formula & symmetry & functional & remark & magnetic moment [μB per formula unit] \\
\hline
Re2SSeTe2 & No. 156 & r2SCAN+SOC & doubtful; another spin order may be lower & 1.16 \\